Computed values

In₂TeS₂ in I4₁md, no. 109 by strained cells' stresses (r2SCAN+rVV10) => longitudinal modulus CL as entered in AMSET 38 GPa
KNaAl₂Sb₈ in Pm, no. 6 by strained cells' stresses (r2SCAN+rVV10) => longitudinal modulus CL as entered in AMSET 48 GPa
Te₃S in P3₁21, no. 152, temperature: 300, carriers: electrons, doping: 19 by strained cells' stresses (r2SCAN+rVV10) => longitudinal modulus CL as entered in AMSET 40 GPa
La₃AgSnS₇ in P6₃, no. 173, temperature: 900, carriers: electrons, doping: 19 by strained cells' stresses (r2SCAN+rVV10) => longitudinal modulus CL as entered in AMSET 106 GPa